DFT results

Crystal, Symmetry, Functional, Remark, Result
TiMgSe3, R-3, PET-OMAD-S (machine-learned potential), -, unit cell volume (hexagonal axes) 649.3 Å³; number of atoms in the cell 30
O3-ScNaO2, R-3m, r2SCAN+rVV10, -, unit cell volume (hexagonal axes) 138.2 Å³; number of formula units Z 3; volume per atom 11.52 Å³
K2PdBr4, I4/mmm, HSE06, -, unit cell volume 496.4 Å³; number of formula units Z 2; volume per atom 35.45 Å³
Zn3Ca, Pm-3m, PBEsol, -, unit cell volume (Z = 1) 75.87 Å³
NiMn2, I4/mmm, PBE, not the ground state, unit cell volume (Z = 2) 65.58 Å³
InB4N3P2, Cm, PBEsol, -, unit cell volume (20 atoms) 198.1 Å³; volume per atom 9.906 Å³
Ga3Na4Ge, Pmm2, SevenNet-0 (machine-learned potential), -, unit cell volume (Z = 1) 219.2 Å³; volume per atom 27.40 Å³
fluorite-type niobium dihydride, Fm-3m, PBEsol, -, unit cell volume 92.03 Å³; number of atoms in the cell 12